First-principles data

| compound | space group | method | σ_abs at the first S K-edge XAS peak (BSE) [Mb] |
|---|---|---|---|
| rock-salt CaS | Fm-3m | the Bethe-Salpeter equation for an X-ray absorption spectrum (on r2SCAN's bands) | 0.21 |